Simulation summary

AgSb<sub>2</sub>AlSe<sub>5</sub> in P3m1 by r²SCAN+rVV10 → volume of the conventional unit cell (9 atoms) 212.5 Å³
CsCl-type RuAl by PBE → volume of the conventional unit cell (Z = 1) 27.09 Å³
ZnMoN2 in P63/mmc by TM → unit-cell volume 78.36 Å³, number of formula units Z 2, volume per atom 9.794 Å³
Pb<sub>2</sub>SeTe in R-3m by PBEsol → cell volume (hexagonal axes, 12 atoms) 367.5 Å³
SO<sub>2</sub>Cl<sub>2</sub> in Fdd2 by r²SCAN+rVV10 → cell volume V 828.4 Å³, number of formula units Z 8
MnW<sub>3</sub>Co<sub>2</sub>Ni<sub>2</sub> in Fmm2 by MACE-MPA-0 (machine-learned potential) → volume of the conventional unit cell (32 atoms) 407.5 Å³, volume per atom 12.73 Å³
CsCl-type CsBr in Pm-3m by LDA → volume of the conventional unit cell (2 atoms) 70.62 Å³, volume per atom 35.31 Å³
delta-WN in P-6m2 by LAK → unit cell volume 20.97 Å³, number of atoms in the cell 2
PtCu<sub>2</sub> in I4/mmm by r2SCAN → volume of the unit cell (6 atoms) 76.81 Å³
Hf<sub>2</sub>Te<sub>11</sub> in C2/m by r²SCAN+D4 → cell volume V 1750 Å³, number of formula units Z 4
KSi2O3N in Ama2 by PBE → volume of the conventional unit cell (Z = 4) 394.2 Å³, volume per atom 14.08 Å³
PtAsP in P2<sub>1</sub>3 by r2SCAN → unit cell volume 201.8 Å³, number of formula units Z 4, volume per atom 16.82 Å³
LaPaN<sub>2</sub>Se in P3m1 by r²SCAN+rVV10 → cell volume (Z = 1) 97.00 Å³
Nb<sub>3</sub>SiC in Cmcm by r2SCAN → unit cell volume (Z = 4) 288.0 Å³
PbMgS<sub>2</sub> in P3m1 by PBE → conventional cell volume 115.6 Å³, number of atoms in the cell 4
BaScAg<sub>2</sub>Sb<sub>4</sub> in P4mm by LDA → unit cell volume 198.9 Å³, number of atoms in the cell 8
MgHf<sub>4</sub>N<sub>5</sub> in Immm by PET-MAD-S 1.6 (machine-learned potential) → unit cell volume 227.5 Å³, number of atoms in the cell 20
Pd<sub>5</sub>GeP in P4/mmm by PET-OMAD-S (machine-learned potential) → unit cell volume 101.9 Å³, number of formula units Z 1
HfTaTiO<sub>6</sub> in Imm2 by r2SCAN → volume of the unit cell (Z = 2) 182.7 Å³
VPd<sub>2</sub>Zn in P4/mmm by SevenNet-l3i5 (machine-learned potential) → volume of the conventional unit cell (4 atoms) 58.19 Å³, volume per atom 14.55 Å³
AgSbTe<sub>2</sub> in P4/mmm by r²SCAN+rVV10 → unit-cell volume 110.8 Å³, number of formula units Z 1, volume per atom 27.71 Å³
Er<sub>10</sub>Pb<sub>4</sub>C<sub>3</sub> in I4/mmm by r2SCAN → unit cell volume 808.2 Å³, number of formula units Z 2, volume per atom 23.77 Å³
ZrS2 in R-3m by r²SCAN+rVV10 → volume of the conventional unit cell (hexagonal axes, Z = 3) 210.6 Å³
CsCl-type AgI by vdW-DF → unit-cell volume 62.32 Å³, number of atoms in the cell 2, volume per atom 31.16 Å³
BaPbZr<sub>2</sub>O<sub>6</sub> in Fm-3m by PBEsol → unit cell volume 576.4 Å³, number of atoms in the cell 40, volume per atom 14.41 Å³
ErTaO<sub>4</sub> in I-4m2 by PBE → unit-cell volume 178.9 Å³, number of formula units Z 2
Pt<sub>2</sub>AlSi<sub>3</sub> in P-4m2 by r2SCAN → conventional cell volume (Z = 1) 96.12 Å³
eta-Zr<sub>3</sub>Zn<sub>3</sub>O by r²SCAN+rVV10 → conventional cell volume (Z = 16) 1745 Å³, volume per atom 15.58 Å³
WMoAl10 in P312 by PBEsol → volume of the unit cell 182.3 Å³, number of formula units Z 1
Ru<sub>4</sub>Co in P-3m1 by PET-OMat-S (machine-learned potential) → conventional cell volume 133.0 Å³, number of formula units Z 2
HfNi<sub>5</sub> in Cmmm by r2SCAN → unit cell volume 142.7 Å³, number of formula units Z 2
thenardite-type Cd<sub>2</sub>SiO<sub>4</sub> by SCAN → unit cell volume 696.1 Å³, number of atoms in the cell 56